compound  space group  functional  result
Nb5Sb2Ti  No. 115  r²SCAN+SOC  calculated E_gap 0.0 eV
TaNbCrMn  F-43m  r2SCAN meta-GGA  optical dielectric constant (real part, 633 nm) 12; imaginary part of the relative permittivity at 633 nm 30